Calculated properties

With strained cells' levels (r²SCAN, without spin-orbit coupling), we obtain for orthorhombic ZnAlSbTe (#31) (temperature: 600, bands: hse06, carriers: holes, doping: 19) a DP constant for holes of 2.8 eV.
Calculations on BiMnO4 (Cmcm) with r²SCAN+U yield an average volume per atom of 14.5 Å3/atom.
With r²SCAN+D3(BJ), we obtain for a nanosheet of orthorhombic Ga2Te5 (#36) (1 layer) a cleavage energy Ecl of 0.30 J/m^2.
Calculations on monoclinic TaVGe2 (#4) with DFT (r2SCAN) yield a formation energy per atom of -0.27 eV/atom.
Calculations on trigonal ZrSn2S5Se (#156) (-0.8% biaxial strain in the (0001) plane) with r²SCAN+D3(BJ) yield a minimum optical phonon frequency ω_min at the Γ point (imaginary modes negative) of 21.24 cm^-1.
With DFT (r2SCAN), we obtain for SrLa7Cu3ZnO16 (P1) a max. atomic-sphere spin moment ms of 0.38 Bohr magnetons.
With DFT (r2SCAN), we obtain for tetragonal Ti4RuCu (#123) a number of 3d electrons per titanium atom in filled states of 2.9, a titanium 3d band centre (filled states only, Fermi level at zero) of -1.37 eV, a number of 4d electrons per ruthenium atom in filled states of 7.4, a ruthenium 4d band centre (filled states only, Fermi level at zero) of -2.75 eV, a number of 3d electrons per copper atom in filled states of 9.7 and a copper 3d band centre (filled states only, Fermi level at zero) of -3.40 eV.
With HSE06 + spin-orbit coupling, we obtain for holes in SiSe (Cmc21) a Seebeck coefficient at 600 K and a carrier concentration of 1e+18 cm⁻³ of 594 μV/K, a Seebeck coefficient at 600 K and a carrier concentration of 1e+19 cm⁻³ of 396 μV/K, a Seebeck coefficient at 600 K and a carrier concentration of 1e+20 cm⁻³ of 203 μV/K and a Seebeck coefficient at 600 K and a carrier concentration of 1e+21 cm⁻³ of 56 μV/K.
With vdW-DF3-opt2, we obtain for orthorhombic TiAgAl (#71) a DOS near EF (about ±0.2 eV) of 0.944 states/eV per atom.
Calculations on Rb2NaNF6 (Fm-3m) with r²SCAN+rVV10 (remark: doubtful) yield a directionally averaged hole effective mass (harmonic mean) of 6.648 m_e.
With r²SCAN+rVV10, we obtain for tetragonal Li2BaSiSe4 (#121) (at 300 K) a median MFP of heat-carrying phonons of 29 nm, a median vg of heat-carrying phonons of 2.0 km s⁻¹ and a median heat-carrier lifetime of 13 ps.
With DFT (r2SCAN), we obtain for Mo substituting for vanadium (Mo_V) in tetragonal MgVO2 (#141) (1 in 8) a lattice parameter along the a axis of 6.044 Å, a unit-cell parameter c of 8.446 Å, a ⟨dNN⟩ (dopant site, 6-fold coordination) of 2.221 Å and a relative change in mean atomic volume of 0.434 %.
Calculations on tetragonal MgTiNi2Sb2 (#122) with DFT (r2SCAN) yield a one-dimensional rms displacement of Mg atoms at 0 K of 0.055 Å, a one-dimensional rms displacement of Ti atoms at 0 K of 0.041 Å, a one-dimensional rms displacement of Ni atoms at 0 K of 0.040 Å and a one-dimensional rms displacement of Sb atoms at 0 K of 0.033 Å.
With DFT (r2SCAN), we obtain for rhombohedral Cs4NaSnWO3F9 (#160) a calculated E_gap of 4.18 eV.
Calculations on Ca3Ag2Ga (Cmmm) with PET-MAD-S 1.6 (machine-learned potential) yield a minimum optical phonon frequency ω_min at the Γ point (imaginary modes negative) of 32.49 cm^-1.
With r²SCAN+rVV10, we obtain for triclinic In5PbSb3Te (#1) a density of 5.93 g/cm^3, a formation energy ΔEcp relative to the most competing phases of 56 meV/atom, a cohesive energy per atom of 2.88 eV/atom and a DOS at the Fermi level of 0.00 per eV per atom.